Simulation summary

- Al6Co5Rh (P4/mmm): r²SCAN cell volume (12 atoms) 139.0 Å³
- Bi2Ni2LaMg (P-3m1): TM volume of the unit cell (6 atoms) 126.0 Å³
- AlCuPtAg (Pmmm): r²SCAN unit cell volume (Z = 1) 57.56 Å³
- Ge4Se3S (P63mc): r²SCAN+rVV10 unit-cell volume 739.8 Å³, number of formula units Z 4
- Sc8Ti9RhB36 (R-3m): GGA-PBEsol volume of the conventional unit cell (hexagonal axes, 162 atoms) 1452 Å³
- ordered GeZr0.5Ti0.5O3 (P4/mmm): MACE-MPA-0 (machine-learned potential) cell volume V (10 atoms) 133.6 Å³
- MnFeNi4 (Pmmm): MACE-MPA-0 (machine-learned potential) volume of the conventional unit cell 68.80 Å³, number of formula units Z 1, volume per atom 11.47 Å³
- PdTiZrSi3 (Amm2): GGA-PBE unit cell volume 194.4 Å³, number of atoms in the cell 12
- K4FrF5 (C2/m): r²SCAN unit cell volume 417.2 Å³, number of formula units Z 2, volume per atom 20.86 Å³
- Bi2O2Te (I4/mmm): r²SCAN+rVV10 cell volume V (10 atoms) 200.3 Å³
- LiVO2 (R-3m): GGA-PBEsol unit-cell volume (hexagonal axes) 98.50 Å³, number of atoms in the cell 12, volume per atom 8.208 Å³
- Zr8ON2 (C2/m): r²SCAN unit cell volume (Z = 2) 385.9 Å³
- AlGaIn2N4 (Imm2): GFN1-xTB (tight binding) cell volume 242.1 Å³, number of formula units Z 2
- VNbCl6 (I4/mmm): HSE (remark: not the ground state) unit cell volume 468.6 Å³, number of atoms in the cell 16, volume per atom 29.29 Å³
- CuCa2SrSi2O8 (P-3m1): GGA-PBEsol volume of the conventional unit cell 166.9 Å³, number of atoms in the cell 14
- Zn3Ni3Pt3ZrHf2 (Imm2): GGA-PBEsol volume of the unit cell (24 atoms) 357.9 Å³